compound	symmetry	case	functional	remark	result
PbMnNpO5 (lead manganese neptunium oxide)	P-1, triclinic	-	r2SCAN+U shifted to the HSE06 gap	-	calculated onset–gap separation (E_onset − E_gap) 0.15 eV; photon energy at which the direct absorption coefficient reaches 10 μm⁻¹ 3.13 eV; direct absorption coefficient at 589 nm 0.00 per μm; theoretical maximum power conversion efficiency of a 0.5 μm thick solar cell from direct absorption 9.4 %
Sr-La-Zn compound Sr5LaZn6	Cmmm, orthorhombic	-	r²SCAN	-	cell volume per atom 28.7 Å³/atom
Zr9VO20 (zirconium vanadium oxide)	P1, triclinic	-	r2SCAN+U and HSE06	signs depend on the cell's orientation	piezoelectric polarisation per unit strain, e11 0.07 C/m2; piezoelectric polarisation per unit strain, e12 -0.36 C/m2; piezoelectric polarisation per unit strain, e13 -0.02 C/m2; piezoelectric polarisation per unit strain, e14 0.00 C/m2; piezoelectric polarisation per unit strain, e15 0.26 C/m2; piezoelectric polarisation per unit strain, e16 -0.14 C/m2
MnFe2B (manganese iron boride)	Pnma, orthorhombic	(122) slab	PBEsol	-	E_surf 3.27 J/m²